ordered Cd0.75Mg0.25S0.25Se0.75 [P3m1] / r2SCAN / unit cell volume (8 atoms) 218.5 Å³
rutile GeO2 [P42/mnm] / rigid-ion Morse (force field) / unit cell volume (6 atoms) 56.43 Å³ / volume per atom 9.405 Å³
La2ScTiO6 [P21/c] / r2SCAN+U / unit cell volume (20 atoms) 259.2 Å³
CeCrGe3 [P6_3/mmc] / r2SCAN / unit cell volume 192.1 Å³ / number of formula units Z 2
beta-ZrSi [Cmcm] / HISS / unit cell volume (8 atoms) 138.6 Å³
CsYHgI6 [C2] / r2SCAN+rVV10 / unit cell volume 861.8 Å³ / number of atoms in the cell 18
Fe5Ga [C2/m] / MACE-MPA-0 (machine-learned potential) / unit cell volume 146.2 Å³ / number of formula units Z 2 / volume per atom 12.19 Å³
Ir4Ni [Immm] / MACE-MPA-0 (machine-learned potential) / unit cell volume (10 atoms) 138.3 Å³ / volume per atom 13.83 Å³
ordered Mo0.5W0.5Au5 [C2/m] / r2SCAN / unit cell volume (24 atoms) 419.8 Å³
BaScSi [P4/nmm] / PBEsol / unit cell volume 168.5 Å³ / number of atoms in the cell 6
MgZnSiO4 [Pnma] / HSEsol / unit cell volume (Z = 4) 287.3 Å³ / volume per atom 10.26 Å³
Zr2FeRh [Cmmm] / r2SCAN / unit cell volume 273.5 Å³ / number of formula units Z 4
CSi2 [I-4m2] / MACE-MPA-0 (machine-learned potential) / unit cell volume 156.3 Å³ / number of atoms in the cell 12
Al2InGaPSb3 [Amm2] / MACE-MPA-0 (machine-learned potential) / unit cell volume 464.1 Å³ / number of formula units Z 2 / volume per atom 29.01 Å³
YScPtGa [Amm2] / r2SCAN / unit cell volume (Z = 2) 167.4 Å³ / volume per atom 20.92 Å³
VCoCu [I4mm] / MACE-MPA-0 (machine-learned potential) / unit cell volume (6 atoms) 71.92 Å³